Computed values

Formula; Symmetry; Case; Theory; Remark; Result
Ag2GaAlO4; P-3m1; holes; r²SCAN with spin–orbit coupling; -; "Seebeck coefficient at 300 K (doping 1e+18 per cm³) 784 μV/K; Seebeck coefficient at 300 K (doping 1e+19 per cm³) 586 μV/K; Seebeck coefficient at 300 K (doping 1e+20 per cm³) 388 μV/K; Seebeck coefficient at 300 K (doping 1e+21 per cm³) 191 μV/K"
Th2Os2Ge2C; C2/m; -; r2SCAN; -; "nearest neighbours (Os–C) 1.89 Å; nearest neighbours (Os–Ge) 2.50 Å; nearest neighbours (Th–C) 2.76 Å"
Cs3RhI6; C2/m; -; r²SCAN+rVV10; -; "nearest neighbours (Rh–I) 2.69 Å; nearest neighbours (Cs–I) 3.63 Å"
ScNiZn4; P-6m2; -; PBEsol; -; "lowest optical phonon at the zone centre (negative if imaginary) 25.98 cm⁻¹; resistivity from phonons at 300 K (in the basal plane) 46.43 μΩ cm; resistivity from phonons at 300 K (along c) 24.48 μΩ cm; electron-phonon coupling constant λ 0.626; electrons' mean free path at 300 K 4.576 nm"
Li3ZrV2Se6; C2/m; -; r2SCAN; -; "energy above hull 2 meV/atom; cohesive energy 4.25 eV/atom; density 4.89 g/cm³"
In4NP3; P-4m2; -; PBEsol; -; formation energy -0.07 eV per atom
SrZrO3; C2/m; -; r2SCAN; -; r2SCAN gap without the coupling 4.33 eV
Zn2SnS4; I-42m; -; r2SCAN; -; "density 3.97 g/cm³; energy above competing phases 42 meV/atom; cohesive energy 3.30 eV/atom"
tetragonal FeSi2; -; uniaxial [001] strain of +2%; vdW-DF3-opt1; -; lowest optical phonon at the zone centre (negative if imaginary) 221.5 cm⁻¹
Lu2RuO5; P21/c; -; HSE06; -; "calculated least direct gap 2.27 eV; density 9.17 g/cm³"
LaCr2Al20; Fd-3m; (1 1 1) surface plane, La termination above 3 Al and, on the other side, 3 Al termination above 3 Al and 6 Al; r2SCAN; -; "mean surface energy 1.01 J/m²; mean tensile surface stress averaged over directions 2.1 N/m"
CaLa3Ag4; P4/mmm; -; r2SCAN; -; states at the Fermi level 0.80 per eV per atom
InGa2P2As; I-4m2; at 0.5 gigapascals; r2SCAN; -; change in volume -0.620 %
LiCa2Pt4Si3; P-4m2; -; r2SCAN; -; "mean Bader basin volume (Li) 3.0 Å³; mean Bader basin volume (Ca) 13.0 Å³; mean Bader basin volume (Pt) 26.3 Å³; mean Bader basin volume (Si) 13.1 Å³"
FrCr5S8; C2/m; -; HSE06; -; calculated band gap 2.08 eV
ZrVO4F; C2/m; -; r2SCAN; -; static dielectric constant 15.0
Heusler Pd2HfGa; -; -; BEEF-vdW; -; formation energy -0.68 eV per atom
orthorhombic SrRuO3; -; -; r2SCAN; -; "rms displacement at 298 K (Sr, a) 0.083 Å; rms displacement at 298 K (Sr, b) 0.079 Å; rms displacement at 298 K (Sr, c) 0.080 Å; rms displacement at 298 K (Ru, a) 0.051 Å; rms displacement at 298 K (Ru, b) 0.051 Å; rms displacement at 298 K (Ru, c) 0.051 Å"
Sc2ZnB6; P6/mmm; -; r2SCAN; -; bulk modulus 188 GPa
CaPtPb2O6; Cmmm; -; r2SCAN; -; volume 14.1 Å³ per atom
MgPt5Si; P4/mmm; -; r2SCAN; -; volume 15.4 Å³ per atom
Li2MnSiO4; Pc; -; HSE06; -; calculated least direct gap 4.87 eV
Ca2HgPb; Fm-3m; -; r2SCAN; -; "energy above hull 0.0 meV/atom; cohesive energy 2.57 eV/atom; density 7.11 g/cm³; formation energy with spin-orbit coupling -0.741 eV/atom"
K4CaUSi4O14; P-4n2; -; r²SCAN shifted to the HSE06 gap; -; "onset of direct absorption at 1 per μm 4.50 eV; calculated onset above band gap 0.38 eV; onset of direct absorption at 10 per μm 4.86 eV; direct absorption at 589 nm 0.00 per μm; efficiency of an ideal solar cell 0.5 μm thick by direct absorption 0.0 %"
Cu; Fm-3m; (1 1 1) surface plane; PET-MAD, on structures that it relaxed and DFT didn't; on (111); "barrier to splitting gaseous H2 by a learned potential, which relaxed the structures 0.30 eV; transition-state energy for splitting H2 by a learned potential, which relaxed the structures 0.30 eV; energy of H2's fragments side by side by a learned potential, which relaxed the structures -0.36 eV"
GaPO4(01−12) (berlinite type) covered by Pt3Sn(111); -; -; r²SCAN+rVV10; this method failed a lab check: a work of adhesion's change between two substrates; "work of separation 0.82 J/m²; work of adhesion (at most twice the metal's surface energy) 0.82 J/m²; contact angle 121 degrees"
Ti2NiGa; P4/mmm; -; PBEsol; -; volume 14.0 Å³ per atom
film of CuAlSe2(110) (I-42d) on SiGe(110) (F-43m); -; -; r²SCAN+rVV10; not checked against measurements; valence offset (film less substrate) -0.73 eV
hexagonal Sb2Te; -; -; r²SCAN+D4; -; volume 32.0 Å³ per atom
HfTaNb2C2; P3m1; -; PBEsol+DMFT; -; "largest lasting moment of a d shell in the paramagnet 0.068 μB; largest instantaneous moment of a d shell 1.684 μB; mass enhancement of the quasiparticles 1.028"
TiCo6Al; P4/mmm; -; r2SCAN; -; "resistivity times mean free path along worst axis 21.9 ×10⁻¹⁶ Ω m²; spin polarisation of current -10 %"
Ba2SrAu2Al2O5; P1; -; r2SCAN; -; "density 6.37 g/cm³; energy above competing phases 67 meV/atom; cohesive energy 5.42 eV/atom"